Simulation summary

r2SCAN meta-GGA predicts that Dy6Fe2In (space group Immm) (remark: 4f moments left out; the magnetic order is undecided) has a magnetic moment of 0.25 μB per atom.
r2SCAN meta-GGA gives Ba2Au6SnSi (space group R-3m) a free-carrier plasma frequency of 4.20 eV, a r.m.s. Fermi speed of 7.02 ×10⁵ m/s, a ρ·λ of 20.5 ×10⁻¹⁶ Ω m², a lowest Drude plasma frequency of 4.00 eV, a largest principal plasma frequency of 4.30 eV and a resistivity scaling figure of merit ρλ for the best axis of 20.0 ×10⁻¹⁶ Ω m².
r2SCAN meta-GGA predicts that SnSc2Se2Te2 (space group #1) has a mean atomic volume of 28.5 Å3/atom.
r2SCAN+rVV10 predicts that K2AgZnBr5 (space group #36) has a mean atomic volume of 29.0 Å3/atom.